DFT results

[DFT (PBEsol)] TaPdS2 (P-6m2): cell volume = 68.64 Å³, number of atoms in the cell = 4
[r2SCAN+rVV10] Hf3Be5Tl (R-3m): volume of the conventional unit cell (hexagonal axes) = 811.6 Å³, number of atoms in the cell = 54
[PBE+D3] CdZnSe2 (P3m1): unit cell volume = 101.6 Å³, number of atoms in the cell = 4, volume per atom = 25.40 Å³
[r2SCAN meta-GGA] Ta3NbNi2 (F222): volume of the unit cell = 743.5 Å³, number of formula units Z = 8
[r2SCAN meta-GGA] V2GeC MAX phase: unit cell volume (8 atoms) = 93.84 Å³
[r2SCAN meta-GGA] ScNbIn2 (P4/mmm): unit-cell volume = 82.44 Å³, number of atoms in the cell = 4
[MS-B86bl] SrTaNO2 (I4cm): conventional cell volume = 271.4 Å³, number of formula units Z = 4
[LAK] Zr5Ge3 (P63/mcm): unit cell volume = 329.0 Å³, number of atoms in the cell = 16